{"formula": "orthorhombic Li3NbSe2Te2", "sg": "Cmm2, No. 35", "xc": "GAM", "unit cell volume (16 atoms) [Å³]": 567.1, "volume per atom [Å³]": 35.44}